Calculated properties

crystal, space group, case, theory, remark, γ [mJ/(mol K²)]
orthorhombic ZrNbCN, Pmma, -, PBEsol+DMFT, -, 1.916
hexagonal V2ZnN, P63/mmc, -, PBEsol+DMFT, -, 9.212
tetragonal ScCo2Sn, P4/mmm, -, PBEsol+DMFT, doubtful: the result may owe much to the strain of another method's geometry, 23.068
tetragonal TiCuAl4, I4/mmm, -, PBEsol+DMFT, -, 18.084
orthorhombic MoSi, Cmcm, -, PBEsol+DMFT, -, 2.738
FeCoAl2, -, "(110) slab, approximately 8 Å thick, with Pt on the outermost Co sites", PBEsol+DMFT, -, 21.192
orthorhombic RuCoNi2, Imm2, "ε_[001] = +0.75%, uniaxial", PBEsol+DMFT, -, 32.260
orthorhombic Co2PtNi, Pmma, at 4 GPa, PBEsol+DMFT, -, 62.84